First-principles data

rev-vdW-DF2 run on barium cadmium telluride (BaCd3Te4) (P4/mmm) finished: formation energy = -0.63 eV/atom
r²SCAN run on Ba-Mg-In-Sn compound BaMgIn2Sn (Imm2) finished: formation energy = -0.50 eV/atom
r²SCAN run on La-Pd-Ga compound LaPdGa (C2/m) finished: formation energy = -0.85 eV/atom
r²SCAN run on yttrium silicide (YSi3) (I4/mmm) finished: formation energy = -0.32 eV/atom
r²SCAN run on Ni-Cu-Zn compound Ni2Cu2Zn (C2/m) finished: formation energy = -0.06 eV/atom
r²SCAN run on potassium thallium bismuth fluoride (KTlBiF6) (P3) finished: formation energy = -2.52 eV/atom
LDA run on Al3 B2 P3 Sb2 (R3m) (remark: doubtful: it includes the strain energy of another functional's geometry) finished: formation energy = -0.02 eV/atom
r²SCAN run on V2CrPt9 (P4/mmm) finished: formation energy = -0.47 eV/atom
r²SCAN run on Ba1 La1 O3 Ru1 Sc1 Si1 (P4/nmm) finished: formation energy = -2.65 eV/atom
r2SCAN+rVV10 run on Tb6HgSe4 (Cmcm) finished: formation energy = -1.64 eV/atom
r²SCAN run on yttrium scandium aluminum oxide (YScAl2O6) (Pmn21) finished: formation energy = -3.59 eV/atom
r2SCAN+rVV10 run on yttrium manganese bromide (Y6MnBr10) (P-1) finished: formation energy = -1.68 eV/atom
r2SCAN+rVV10 run on delafossite CuInO2 finished: formation energy = -1.36 eV/atom
r²SCAN run on (Gd0.75Dy0.25)2O3 (Ia-3), statistically disordered mixed crystal finished: formation energy = -3.77 eV/atom
rMS-RPBEl run on O8 Pb1 Si1 Sn2 (Cmmm) (remark: doubtful: it includes the strain energy of another functional's geometry) finished: formation energy = -1.42 eV/atom
r²SCAN run on Zr-Rh-Pd-Al compound ZrRhPdAl (F-43m) finished: formation energy = -0.89 eV/atom
r2SCAN+D3(BJ) run on titanium molybdenum carbide (Ti2Mo2C3) (R-3m) finished: formation energy = -0.42 eV/atom
r²SCAN run on scandium silicide (Sc4Si3) (I-43d) finished: formation energy = -0.77 eV/atom
r²SCAN run on BaSrAl (I4mm) finished: formation energy = -0.10 eV/atom
PBEsol run on Ba-Y-Zn-Ag compound BaYZn3Ag (Cc) finished: formation energy = -0.21 eV/atom
r²SCAN run on Ta0.222V0.778Si2 (P6222), random alloy finished: formation energy = -0.45 eV/atom
r²SCAN run on Ba3 Ca1 O9 Si2 (P-3m1) finished: formation energy = -2.77 eV/atom
rMS-RPBEl run on V-Pt-Zn compound V2Pt3Zn (P4/mmm) (remark: doubtful: it includes the strain energy of another functional's geometry) finished: formation energy = -0.65 eV/atom
r²SCAN run on strontium tantalum niobium oxide (Sr2TaNb4O9) (P4/mmm) finished: formation energy = -2.82 eV/atom